Simulation summary

[r²SCAN+rVV10] Cs2TlScS4 (Fddd): zz component of the Sc electric-field-gradient tensor in its principal axis system = -1.09 ×10²¹ V/m², η of the EFG at Sc = 0.30, Sc quadrupolar coupling constant CQ (absolute value) = 5.81 MHz, Sc NQR frequency ν_NQR (highest line) = 1.23 MHz, zz component of the S electric-field-gradient tensor in its principal axis system = 13.3 ×10²¹ V/m², η of the EFG at S = 0.09
[r²SCAN+rVV10] Cs3La2TbSe6 (C2/m): zz component of the La electric-field-gradient tensor in its principal axis system = 4.93 ×10²¹ V/m², η of the EFG at La = 0.03, La quadrupolar coupling constant CQ (absolute value) = 24.6 MHz, La NQR frequency ν_NQR (highest line) = 5.26 MHz
[r2SCAN] Sr2CaAg2 (P4/mbm): zz component of the Sr electric-field-gradient tensor in its principal axis system = -2.48 ×10²¹ V/m², η of the EFG at Sr = 0.92, Sr quadrupolar coupling constant CQ (absolute value) = 18.3 MHz, Sr NQR frequency ν_NQR (highest line) = 2.83 MHz, zz component of the Ca electric-field-gradient tensor in its principal axis system = 0.92 ×10²¹ V/m², η of the EFG at Ca = 0.00
[r2SCAN] Sc2Rh4Ir2C (I4/mmm): zz component of the C electric-field-gradient tensor in its principal axis system = -0.78 ×10²¹ V/m², η of the EFG at C = 0.00
[r²SCAN+U] Fe2Nb2O7 (C2/m): zz component of the Fe electric-field-gradient tensor in its principal axis system = 18.3 ×10²¹ V/m², η of the EFG at Fe = 0.45, zz component of the Nb electric-field-gradient tensor in its principal axis system = -3.55 ×10²¹ V/m², η of the EFG at Nb = 0.70, Nb quadrupolar coupling constant CQ (absolute value) = 27.5 MHz, Nb NQR frequency ν_NQR (highest line) = 4.40 MHz
[r2SCAN] La4RhSn (C2/c): zz component of the Rh electric-field-gradient tensor in its principal axis system = 13.5 ×10²¹ V/m², η of the EFG at Rh = 0.72, zz component of the Sn electric-field-gradient tensor in its principal axis system = 4.34 ×10²¹ V/m², η of the EFG at Sn = 0.40
[r2SCAN] CaLa2Pd2 (P4/mbm): zz component of the Ca electric-field-gradient tensor in its principal axis system = 1.00 ×10²¹ V/m², η of the EFG at Ca = 0.00, Ca quadrupolar coupling constant CQ (absolute value) = 0.984 MHz, Ca NQR frequency ν_NQR (highest line) = 0.211 MHz, zz component of the La electric-field-gradient tensor in its principal axis system = 6.31 ×10²¹ V/m², η of the EFG at La = 0.61
[r²SCAN+rVV10] TiO(IO3)2 (Cmc2_1): zz component of the Ti electric-field-gradient tensor in its principal axis system = -8.27 ×10²¹ V/m², η of the EFG at Ti = 0.05, Ti quadrupolar coupling constant CQ (absolute value) = 49.4 MHz, Ti NQR frequency ν_NQR (highest line) = 10.6 MHz, zz component of the I electric-field-gradient tensor in its principal axis system = -58.5 ×10²¹ V/m², η of the EFG at I = 0.32
[r2SCAN] BaMgAuAl2 (Imm2): zz component of the Ba electric-field-gradient tensor in its principal axis system = 7.25 ×10²¹ V/m², η of the EFG at Ba = 0.47, Ba quadrupolar coupling constant CQ (absolute value) = 41.4 MHz, Ba NQR frequency ν_NQR (highest line) = 21.4 MHz, zz component of the Mg electric-field-gradient tensor in its principal axis system = 0.16 ×10²¹ V/m², η of the EFG at Mg = 0.97
[r²SCAN+U] Sr3Mn2PuO9 (P-3m1): zz component of the Mn electric-field-gradient tensor in its principal axis system = 0.43 ×10²¹ V/m², η of the EFG at Mn = 0.32, Mn quadrupolar coupling constant CQ (absolute value) = 3.47 MHz, Mn NQR frequency ν_NQR (highest line) = 1.02 MHz
[r²SCAN+rVV10] La2Y2CSb2 (I4/mmm): zz component of the La electric-field-gradient tensor in its principal axis system = -13.3 ×10²¹ V/m², η of the EFG at La = 0.00, La quadrupolar coupling constant CQ (absolute value) = 66.1 MHz, La NQR frequency ν_NQR (highest line) = 14.2 MHz, zz component of the Y electric-field-gradient tensor in its principal axis system = -24.8 ×10²¹ V/m², η of the EFG at Y = 0.07
[r2SCAN] Lu(SeO3)F (P2_1/m): zz component of the F electric-field-gradient tensor in its principal axis system = 4.58 ×10²¹ V/m², η of the EFG at F = 0.22
[r²SCAN+rVV10] CsLaHgCl6 (P-31c): zz component of the Cl electric-field-gradient tensor in its principal axis system = 6.82 ×10²¹ V/m², η of the EFG at Cl = 0.54, Cl quadrupolar coupling constant CQ (absolute value) = 13.5 MHz, Cl NQR frequency ν_NQR (highest line) = 7.06 MHz
[r²SCAN+U+rVV10] Fr2MoBr6 (Fm-3m): zz component of the Br electric-field-gradient tensor in its principal axis system = 26.1 ×10²¹ V/m², η of the EFG at Br = 0.32, Br quadrupolar coupling constant CQ (absolute value) = 195 MHz, Br NQR frequency ν_NQR (highest line) = 99.3 MHz
[r2SCAN] Ca3Au3Ge (C2/m): zz component of the Ge electric-field-gradient tensor in its principal axis system = 6.17 ×10²¹ V/m², η of the EFG at Ge = 0.23, Ge quadrupolar coupling constant CQ (absolute value) = 29.2 MHz, Ge NQR frequency ν_NQR (highest line) = 4.85 MHz
[r2SCAN] Y4Mg3Pd (P4/mmm): zz component of the Pd electric-field-gradient tensor in its principal axis system = -3.94 ×10²¹ V/m², η of the EFG at Pd = 0.00, Pd quadrupolar coupling constant CQ (absolute value) = 62.9 MHz, Pd NQR frequency ν_NQR (highest line) = 18.9 MHz
[r2SCAN] Zr6Pt7Al16 (Fm-3m): zz component of the Zr electric-field-gradient tensor in its principal axis system = 4.67 ×10²¹ V/m², η of the EFG at Zr = 0.00, Zr quadrupolar coupling constant CQ (absolute value) = 19.9 MHz, Zr NQR frequency ν_NQR (highest line) = 5.97 MHz
[r2SCAN] VNi6Ge (P4/mmm): zz component of the V electric-field-gradient tensor in its principal axis system = 1.11 ×10²¹ V/m², η of the EFG at V = 0.00, V quadrupolar coupling constant CQ (absolute value) = 1.39 MHz, V NQR frequency ν_NQR (highest line) = 0.298 MHz, zz component of the Ge electric-field-gradient tensor in its principal axis system = 0.97 ×10²¹ V/m², η of the EFG at Ge = 0.00
[r²SCAN+rVV10] La4Sb2AsTe (P2/m): zz component of the As electric-field-gradient tensor in its principal axis system = -0.96 ×10²¹ V/m², η of the EFG at As = 0.90, As quadrupolar coupling constant CQ (absolute value) = 7.22 MHz, As NQR frequency ν_NQR (highest line) = 4.07 MHz, zz component of the Te electric-field-gradient tensor in its principal axis system = -2.15 ×10²¹ V/m², η of the EFG at Te = 0.34
[r2SCAN] Fe6Zn2B (Fm-3m): zz component of the Fe electric-field-gradient tensor in its principal axis system = -6.05 ×10²¹ V/m², η of the EFG at Fe = 0.00, zz component of the Zn electric-field-gradient tensor in its principal axis system = 0.00 ×10²¹ V/m², zz component of the B electric-field-gradient tensor in its principal axis system = 0.00 ×10²¹ V/m²
[r2SCAN] Lu2Mo2C3 (C2/m): zz component of the Lu electric-field-gradient tensor in its principal axis system = -15.3 ×10²¹ V/m², η of the EFG at Lu = 0.35, Lu quadrupolar coupling constant CQ (absolute value) = 1295 MHz, Lu NQR frequency ν_NQR (highest line) = 274 MHz, zz component of the Mo electric-field-gradient tensor in its principal axis system = -10.2 ×10²¹ V/m², η of the EFG at Mo = 0.22
[r2SCAN] V2RhPd2 (I4/mmm): zz component of the V electric-field-gradient tensor in its principal axis system = 2.31 ×10²¹ V/m², η of the EFG at V = 0.01, V quadrupolar coupling constant CQ (absolute value) = 2.90 MHz, V NQR frequency ν_NQR (highest line) = 0.622 MHz, zz component of the Rh electric-field-gradient tensor in its principal axis system = 4.48 ×10²¹ V/m², η of the EFG at Rh = 0.02
[r2SCAN] K3LiHg2F9 (P-3m1): zz component of the Li electric-field-gradient tensor in its principal axis system = -0.01 ×10²¹ V/m²
[r2SCAN] Zr6VSb2 (P-62m): zz component of the V electric-field-gradient tensor in its principal axis system = 2.27 ×10²¹ V/m², η of the EFG at V = 0.20, V quadrupolar coupling constant CQ (absolute value) = 2.85 MHz, V NQR frequency ν_NQR (highest line) = 0.609 MHz, zz component of the Sb electric-field-gradient tensor in its principal axis system = 1.74 ×10²¹ V/m², η of the EFG at Sb = 0.29